Within r²SCAN+rVV10, amorphous Si-Zn-Zr-O (cation ratio Si:Zn:Zr = 53:31:16) (remark: a learned potential made the glass) is found to have a mass density of 3.509 g/cm³, a modulus of elasticity in tension of 74.135 GPa, a ⟨CN_cation⟩ of 4.296, an average bond distance of 1.830 Å and a formation energy per atom (E_form) of -2.736 eV/atom.
Within r²SCAN+rVV10, rhombohedral Be₄AlSbTe₄ (space group R3m) is found to have a ρ of 4.84 g/cm³, an energy above the convex hull of competing phases of 42 meV atom⁻¹ and a cohesive energy (E_coh) of 3.59 eV/atom.